Simulation summary

crystal  space group  method  result
CrPd5Cu4  P4/mmm  r²SCAN  shear modulus of elasticity 47.3 GPa; Young's modulus of elasticity 130 GPa; Poisson's ratio ν 0.37; crystallographic density D_x 10.3 g cm⁻³; bulk modulus under hydrostatic loading 167 GPa; universal anisotropy factor A_U 8.1
Sr2OI2  Ibam, No. 72  r²SCAN  shear modulus of elasticity 10 GPa; Young's modulus of elasticity 28 GPa
NaAgC2  P4/mmm  r²SCAN  shear modulus of elasticity 20.2 GPa; Young's modulus of elasticity 52.3 GPa; Poisson's ratio ν 0.29; crystallographic density D_x 3.50 g cm⁻³; bulk modulus under hydrostatic loading 27.5 GPa; universal anisotropy factor A_U 21
Y-Pd-Al compound YPdAl2  Cmcm, No. 63  r²SCAN  shear modulus of elasticity 52.1 GPa; Young's modulus of elasticity 132 GPa; Poisson's ratio ν 0.27; crystallographic density D_x 5.44 g cm⁻³; bulk modulus under hydrostatic loading 90.6 GPa; universal anisotropy factor A_U 0.86